hexagonal CaPd3In2 in P63/mmc, #194
functional: r2SCAN
formation energy per atom: -0.70 eV atom⁻¹